Calculated properties

In$_{0.75}$Ga$_{0.25}$As$_{0.1875}$P$_{0.8125}$/In$_x$Ga$_{1-x}$P (x = 0.875) heterostructure, pseudomorphic on InP(001) by HSE06+SOC → conduction band lineup (second layer measured from the first layer) 0.034 eV, valence band lineup (first layer measured from the second layer) 0.119 eV, calculated band gap of the first layer 1.193 eV, calculated band gap of the second layer 1.345 eV
CaSnO$_3$/PbSnO$_3$ heterostructure, pseudomorphic on KTaO$_3$(001) by a dielectric-dependent hybrid+SOC (remark: this method failed a lab check: barrier for electrons) → conduction band lineup (second layer measured from the first layer) -0.476 eV